HSE predicts that ZnSiP2 (Pna21) has a unit cell volume of 306.2 Å³ and a number of formula units Z of 4.
r²SCAN predicts that orthorhombic Sr2SiO4 (Fddd) has a unit cell volume of 845.6 Å³ and a number of formula units Z of 8.
PET-OMAD-S+D3(BJ) (machine-learned potential) predicts that InGaSe2 (R3m) has a unit cell volume (hexagonal axes, 12 atoms) of 299.5 Å³.
rev-vdW-DF2 predicts that orthorhombic Sc2Ru3In (Cmmm) has a unit cell volume of 195.4 Å³, a number of atoms in the cell of 12 and a volume per atom of 16.28 Å³.
DFT-LDA gives tetragonal Li2HgSn (P4/mmm) a unit cell volume of 69.96 Å³, a number of atoms in the cell of 4 and a volume per atom of 17.49 Å³.
PET-MAD-S 1.6 (machine-learned potential) gives orthorhombic PtSn2 (Pnnm) a unit cell volume (6 atoms) of 139.1 Å³.
MACE-MPA-0 (machine-learned potential) gives orthorhombic CdAl2Bi2 (Cmmm) a unit cell volume (10 atoms) of 275.6 Å³.
r²SCAN predicts that orthorhombic MgCdSTe (Pmc2_1) has a unit cell volume of 230.5 Å³ and a number of atoms in the cell of 8.
r²SCAN gives cubic SrVO3 (Pm-3m) a unit cell volume (Z = 1) of 56.65 Å³.
HSE predicts that rhombohedral CaHfO3 (R3c) has a unit cell volume (hexagonal axes, Z = 6) of 391.2 Å³.
HISS predicts that orthorhombic Ge2Sn2SSe3 (Pmm2) has a unit cell volume of 200.0 Å³ and a number of atoms in the cell of 8.
r²SCAN gives orthorhombic OsAsP (Pmn2_1) a unit cell volume of 95.34 Å³, a number of formula units Z of 2 and a volume per atom of 15.89 Å³.
EAM (force field) gives Co3Cu5 (Fmmm) a unit cell volume of 369.3 Å³, a number of formula units Z of 4 and a volume per atom of 11.54 Å³.
GGA-PBEsol gives tetragonal Ru2PtCuAl (I4mm) a unit cell volume of 132.3 Å³, a number of formula units Z of 2 and a volume per atom of 13.23 Å³.
r²SCAN predicts that rhombohedral V3Nb2 (R-3m) has a unit cell volume (hexagonal axes, 15 atoms) of 228.6 Å³ and a volume per atom of 15.24 Å³.
r²SCAN gives RbPaAs2 (R-3m) a unit cell volume (hexagonal axes) of 379.3 Å³ and a number of atoms in the cell of 12.